DFT-PBEsol run on Ta₈Ru in I4/mmm finished: volume of the conventional unit cell (18 atoms) = 307.9 Å³
DFT (r2SCAN) run on Sr₂Cu₆P₅ in I4/mmm finished: cell volume V (Z = 2) = 410.8 Å³
DFT-PBE run on Rb₂OsO₅ in P6₃/mmc finished: unit cell volume (16 atoms) = 333.8 Å³
optB86b-vdW run on D023 hafnium trialuminide finished: unit cell volume = 272.2 Å³, number of formula units Z = 4, volume per atom = 17.01 Å³
PBE+U run on K2Co2Nb4O13 in C2/m finished: cell volume (Z = 2) = 606.9 Å³
SevenNet-l3i5 (machine-learned potential) run on Sr2CuO4 in I4/mmm finished: cell volume = 189.8 Å³, number of formula units Z = 2
SevenNet-l3i5 (machine-learned potential) run on NbMn8Ni3 in P3m1 finished: unit cell volume (Z = 1) = 139.8 Å³, volume per atom = 11.65 Å³
DFT-PBEsol run on TiSi4C5 in I-4 finished: unit cell volume (Z = 2) = 217.0 Å³
r²SCAN+D3(BJ) run on AlSe in C2/m finished: unit cell volume (Z = 4) = 209.6 Å³
DFT (r2SCAN) run on SrPdCu in Pnma finished: volume of the unit cell = 253.4 Å³, number of atoms in the cell = 12
rSCAN run on K2Te in Fm-3m finished: volume of the conventional unit cell = 543.0 Å³, number of atoms in the cell = 12
PET-OMat-S (machine-learned potential) run on Nb₅Mn in P4/mmm finished: cell volume V (6 atoms) = 102.5 Å³
DFT-PBEsol run on TiNbSiC in P6₃mc finished: unit cell volume (Z = 2) = 104.5 Å³
SevenNet-0 (machine-learned potential) run on MgZnSiSe₄ in C2/m finished: volume of the unit cell = 686.6 Å³, number of atoms in the cell = 28
DFT (r2SCAN) run on Pb₂CdSeSTe in Cm finished: unit cell volume (24 atoms) = 671.0 Å³
DFT-PBEsol run on CoIrNi₄Cu₂ in I4/mmm finished: volume of the unit cell = 178.0 Å³, number of formula units Z = 2
DFT-PBE run on Cs₂PdAuF₆ in Fm-3m finished: unit cell volume (Z = 4) = 730.5 Å³, volume per atom = 18.26 Å³
DFT (r2SCAN) run on Mn₂RhPd₉ in P4/mmm finished: unit cell volume (Z = 1) = 178.0 Å³, volume per atom = 14.83 Å³
hybrid DFT (HSE06) run on Ba₂VS₂Se₂ in I4/mmm finished: unit cell volume = 366.1 Å³, number of formula units Z = 2
DFT-PBE run on GaAlBN₃ in P3m1 finished: cell volume V = 56.88 Å³, number of atoms in the cell = 6
DFT (r2SCAN) run on Mg2Rh in P-3m1 finished: conventional cell volume = 97.84 Å³, number of formula units Z = 2, volume per atom = 16.31 Å³
DFT-PBEsol run on K₃PdC₂ in Pmmm finished: cell volume (6 atoms) = 193.1 Å³, volume per atom = 32.19 Å³
hybrid DFT (HSE06) run on NaLiSb₂O₆ in P-31m finished: unit cell volume = 132.3 Å³, number of formula units Z = 1
DFT-PBEsol run on calcite-type scandium orthoborate in R-3c finished: unit cell volume (hexagonal axes, 30 atoms) = 299.3 Å³
mBEEF run on MgLaNi₂As₂ in P-3m1 finished: conventional cell volume (6 atoms) = 101.7 Å³
DFT-PBEsol run on disilver sulfide in Pn-3m finished: unit cell volume (6 atoms) = 151.6 Å³, volume per atom = 25.26 Å³
r²SCAN+rVV10 run on Y₅BiP₄ in I4/m finished: unit-cell volume = 487.6 Å³, number of atoms in the cell = 20
DFT-PBEsol run on SnGe₃Si₈ in P1 finished: cell volume V (Z = 1) = 260.0 Å³, volume per atom = 21.66 Å³
DFT-PBEsol run on MgScNO in Pmma finished: unit cell volume (Z = 2) = 98.09 Å³, volume per atom = 12.26 Å³
SevenNet-l3i5 (machine-learned potential) run on HgZnSSe in P3m1 finished: cell volume = 202.4 Å³, number of formula units Z = 2
DFT (r2SCAN) run on RbSrSi2NH6F22 in P1 finished: conventional cell volume = 424.4 Å³, number of formula units Z = 1
PBE+D3 run on 2H-CuAlO2 in P63/mmc finished: unit cell volume = 80.40 Å³, number of formula units Z = 2